Computed values

AlNi2Sc3 [P4/mmm, tetragonal] | DFT-r2SCAN | cell volume V: 101.3 Å³ | number of atoms in the cell: 6
ZrSeTe [P3m1, trigonal] | rev-vdW-DF2 | cell volume (Z = 1): 84.90 Å³
U2MnO6 [C2/m, monoclinic] | r2SCAN+U | cell volume V (18 atoms): 226.1 Å³ | volume per atom: 12.56 Å³
Ti8SrBa7O24 [I4mm, tetragonal] | DFT-r2SCAN | conventional cell volume: 1028 Å³ | number of formula units Z: 2 | volume per atom: 12.85 Å³
Fe4V3TiTa4 [P2/m, monoclinic] | DFT-r2SCAN | cell volume: 166.4 Å³ | number of atoms in the cell: 12 | volume per atom: 13.86 Å³
Cd4As2Br3 [Pa-3] | LAK | unit cell volume: 2193 Å³ | number of formula units Z: 8
SnGe2O6 [P-31m] | SevenNet-l3i5 (machine-learned potential) | unit cell volume: 95.08 Å³ | number of formula units Z: 1
BaTaO5H3 [P1, triclinic] | r2SCAN+rVV10 | conventional cell volume: 107.9 Å³ | number of atoms in the cell: 10
Ba3Mg4La [P4/mmm] | DFT-PBEsol | cell volume (8 atoms): 292.3 Å³ | volume per atom: 36.53 Å³
Y6SbAs3Se2 [C2, monoclinic] | DFT-PBEsol | unit cell volume: 584.2 Å³ | number of atoms in the cell: 24 | volume per atom: 24.34 Å³
Cu5Ni2 [C2/m, monoclinic] | MEAM (force field) | conventional cell volume: 161.5 Å³ | number of atoms in the cell: 14
Bi3Sn5 [R3m, rhombohedral] | PET-OMAD-S (machine-learned potential) | volume of the conventional unit cell (hexagonal axes, Z = 3): 719.7 Å³ | volume per atom: 29.99 Å³